DFT results

formula & system & theory & volume [Å³/atom] \\
\hline
B3 AlP & at 4 GPa & GFN1-xTB (tight binding) & 20 \\